Calculated properties

Within LDA, Rb$_2$LiIrI$_4$Br$_2$ [C2/m] (remark: doubtful: it includes the strain energy of another functional's geometry) is found to have a ΔH$_{mix}$ relative to Rb$_2$LiIrBr$_6$ (P$\bar{3}$m1) and Rb$_2$LiIrI$_6$ (P$\bar{3}$m1) of -3.600 meV atom⁻¹.